Simulation summary

PBE, from the Fermi surface gives hexagonal NaZrS2 in P6_3/mmc, hexagonal a mean plasma frequency of 3.80 eV. r2SCAN, from the Fermi surface gives monoclinic Dy2Sc3S6 in C2/m, monoclinic a mean plasma frequency of 4.25 eV. r2SCAN, from the Fermi surface predicts that cubic Os2BeSi in Fm-3m, cubic has a mean plasma frequency of 8.93 eV.